Calculated properties

Within DFT (r2SCAN), Sr2MgAu (Amm2) is found to have a formation energy of -0.42 eV per atom.
Sn3S2Se (Immm) was studied in DFT (r2SCAN), where its formation energy equals -0.40 eV per atom.
CsNa4CuO2Se (P4/mmm) was studied in hybrid DFT (HSE06), where its formation energy equals -1.06 eV per atom.
K2MgGeO4 (I-4) was studied in DFT (PBEsol), where its formation energy equals -2.05 eV per atom.
NaZnAs (P-6m2) was studied in PBEsol+D3(BJ), where its formation energy equals -0.31 eV per atom.
Within DFT (r2SCAN), Cd3O2F2 (P21/c) is found to have a formation energy of -1.72 eV per atom.
Within hybrid DFT (HSE06), BaLaPd2Sb2 (P-3m1) is found to have a formation energy of -1.26 eV per atom.
Ta4WRu (P4/mmm) was studied in DFT (PBEsol), where its formation energy equals -0.22 eV per atom.